Simulation summary

Within r²SCAN, HfMn3Rh4 [Im-3m] is found to have a site-projected magnetic moment of Hf of -0.18 μ_B, a site-projected magnetic moment of Mn of 3.94 μ_B and a site-projected magnetic moment of Rh of 0.53 μ_B.
Within r²SCAN, VRh5Zn4 [P4/mmm] is found to have a site-projected magnetic moment of V of 0.77 μ_B.
RhBaPF [P4/nmm] was studied in r²SCAN, where its site-projected magnetic moment of Rh equals 0.30 μ_B.
C<sub>14</sub>H<sub>18</sub>Cl<sub>4</sub>MoN<sub>2</sub> [C2/m] was studied in r2SCAN+rVV10, where its site-projected magnetic moment of Mo equals 1.18 μ_B.
V<sub>3</sub>Mn<sub>3</sub>Se<sub>8</sub> [R-3m] was studied in r²SCAN, where its site-projected magnetic moment of V equals 2.12 μ_B.
Fe<sub>2</sub>SrBaO<sub>6</sub> [P4/mmm] was studied in r2SCAN+U, where its site-projected magnetic moment of Fe equals 3.52 μ_B.
Within r²SCAN, CuIrZr<sub>4</sub> [P4/mmm] is found to have a site-projected magnetic moment of Ir of 0.07 μ_B.
Within r2SCAN+rVV10, C<sub>12</sub>H<sub>20</sub>CoN<sub>10</sub>O<sub>6</sub> [P-1] is found to have a site-projected magnetic moment of Co of 2.61 μ_B.
Within r²SCAN, MnO<sub>4</sub> [P2/m] is found to have a site-projected magnetic moment of Mn of 3.08 μ_B.
Within r²SCAN, Cu<sub>2</sub>EuBaSe<sub>2</sub>F<sub>2</sub> [P4mm] is found to have a site-projected magnetic moment of Eu of 6.74 μ_B.
Within r²SCAN, Sc4AuZnC2 [P-6m2] is found to have a site-projected magnetic moment of Au of -0.04 μ_B and a site-projected magnetic moment of Zn of 0.17 μ_B.
Rh<sub>5</sub>CoTa<sub>6</sub> [Immm] was studied in r²SCAN, where its site-projected magnetic moment of Co equals 1.19 μ_B.